First-principles data

r2SCAN gives FeRuIrGa (F-43m, cubic) a shear elastic modulus of 121 GPa, an E of 312 GPa, a Poisson's ratio (μ) of 0.29, a density ρ of 12.9 g cm⁻³, a bulk modulus of 249 GPa and a universal anisotropy index A^U of 0.24.

r2SCAN gives TiCo2H6 (Immm, orthorhombic) a shear elastic modulus of 56 GPa and an E of 141 GPa.

r2SCAN gives Mn2Ni3IrGa2 (P-4m2, tetragonal) a shear elastic modulus of 57.2 GPa, an E of 155 GPa, a Poisson's ratio (μ) of 0.36, a density ρ of 10.2 g cm⁻³, a bulk modulus of 178 GPa and a universal anisotropy index A^U of 6.8.

r2SCAN predicts that NiRuP (F-43m, cubic) has a shear elastic modulus of 101 GPa, an E of 266 GPa, a Poisson's ratio (μ) of 0.32, a density ρ of 8.29 g cm⁻³, a bulk modulus of 240 GPa and a universal anisotropy index A^U of 0.61.

Experiment gives PbSeO3 (P21/m) a density of 7 g/cm³ (monoclinic, 298 K). r2SCAN predicts that PbSeO3 (P21/m) has a shear elastic modulus of 13.5 GPa, an E of 36.8 GPa, a Poisson's ratio (μ) of 0.36, a density ρ of 6.95 g cm⁻³, a bulk modulus of 44.1 GPa and a universal anisotropy index A^U of 12.

Experiment gives CdBr2 (hexagonal) a density of 5.19 g/cm³ (298 K). r2SCAN+rVV10 gives cadmium dibromide (P6_3mc, hexagonal) a shear elastic modulus of 10.4 GPa, an E of 26.8 GPa, a Poisson's ratio (μ) of 0.29, a density ρ of 5.24 g cm⁻³, a bulk modulus of 19.3 GPa and a universal anisotropy index A^U of 1.4.

r2SCAN+rVV10 gives AuGe2Te2 (C2/c, monoclinic) a shear elastic modulus of 19.2 GPa, an E of 51.1 GPa, a Poisson's ratio (μ) of 0.33, a density ρ of 7.73 g cm⁻³, a bulk modulus of 48.1 GPa and a universal anisotropy index A^U of 0.58.

r2SCAN predicts that Ba2Zn(BO3)2 (C2/m, monoclinic) has a shear elastic modulus of 32.0 GPa, an E of 85.3 GPa, a Poisson's ratio (μ) of 0.33, a density ρ of 5.47 g cm⁻³, a bulk modulus of 69.4 GPa and a universal anisotropy index A^U of 3.9.

r2SCAN gives Ba2PdCu3Ge4 (P-4m2, tetragonal) a shear elastic modulus of 31.9 GPa, an E of 81.6 GPa, a Poisson's ratio (μ) of 0.28, a density ρ of 7.01 g cm⁻³ and a bulk modulus of 61.1 GPa.

r2SCAN gives Y3InN2 (P6_3/mmc, hexagonal) a shear elastic modulus of 71 GPa and an E of 174 GPa.

When Ti2O3 (α-Al2O3 type, R-3c) is measured, the shear modulus is 93.92 GPa (300 K, Hill average of single-crystal constants, ultrasonic pulse). r2SCAN+U gives Th2S3-type dititanium trioxide a shear elastic modulus of 137 GPa and an E of 338 GPa.

r2SCAN gives Y4ThN5 (C2/m, monoclinic) a shear elastic modulus of 114 GPa and an E of 279 GPa.

r2SCAN predicts that Ba2(Se2O5)(SeO3) (P-1, triclinic) has a shear elastic modulus of 11.1 GPa, an E of 29.1 GPa, a Poisson's ratio (μ) of 0.31, a density ρ of 4.25 g cm⁻³, a bulk modulus of 23.7 GPa and a universal anisotropy index A^U of 1.6.

r2SCAN predicts that Zr6FeZn2 (P-62m, hexagonal) has a shear elastic modulus of 34.1 GPa, an E of 91.6 GPa, a Poisson's ratio (μ) of 0.34, a density ρ of 6.86 g cm⁻³, a bulk modulus of 96.4 GPa and a universal anisotropy index A^U of 0.21.

r2SCAN+rVV10 gives In5P3S3 (Pmm2, orthorhombic) a shear elastic modulus of 17.6 GPa, an E of 46.4 GPa, a Poisson's ratio (μ) of 0.32, a density ρ of 4.39 g cm⁻³, a bulk modulus of 42.4 GPa and a universal anisotropy index A^U of 2.9.

r2SCAN gives MgZn3O4 (Cm) a shear elastic modulus of 44 GPa and an E of 120.5 GPa.

r2SCAN gives V5Ru6Si (P2/m, monoclinic) a shear elastic modulus of 109 GPa, an E of 287 GPa, a Poisson's ratio (μ) of 0.32, a density ρ of 9.31 g cm⁻³, a bulk modulus of 267 GPa and a universal anisotropy index A^U of 0.40.

r2SCAN gives Mg3SeS2 (Cc, monoclinic) a shear elastic modulus of 20 GPa and an E of 54 GPa.

r2SCAN predicts that Mg2ZnGa (P4/mmm) has a shear elastic modulus of 13.8 GPa, an E of 38.2 GPa, a Poisson's ratio (μ) of 0.38, a density ρ of 4.24 g cm⁻³, a bulk modulus of 55.2 GPa and a universal anisotropy index A^U of 22.

r2SCAN+U gives nickel gallium oxide (Imma, orthorhombic) a shear elastic modulus of 65.9 GPa, an E of 177 GPa, a Poisson's ratio (μ) of 0.35, a density ρ of 6.01 g cm⁻³, a bulk modulus of 191 GPa and a universal anisotropy index A^U of 0.99.

r2SCAN+U predicts that Sr3Co2O4Cl2 (I4/mmm, tetragonal) has a shear elastic modulus of 43.1 GPa, an E of 108 GPa, a Poisson's ratio (μ) of 0.25, a density ρ of 4.75 g cm⁻³, a bulk modulus of 64.3 GPa and a universal anisotropy index A^U of 1.3.

r2SCAN+U predicts that MnFe(PO4)2 (Pmn2_1, orthorhombic) has a shear elastic modulus of 45.9 GPa, an E of 107 GPa, a Poisson's ratio (μ) of 0.16, a density ρ of 3.61 g cm⁻³, a bulk modulus of 52.5 GPa and a universal anisotropy index A^U of 0.83.

r2SCAN gives Hf2TaMoMn5 (R-3m, rhombohedral) a shear elastic modulus of 80 GPa and an E of 196 GPa.

r2SCAN predicts that Sc5Pt4Al (P4/mmm) has a shear elastic modulus of 43.7 GPa, an E of 118 GPa, a Poisson's ratio (μ) of 0.34, a density ρ of 9.49 g cm⁻³, a bulk modulus of 125 GPa and a universal anisotropy index A^U of 0.95.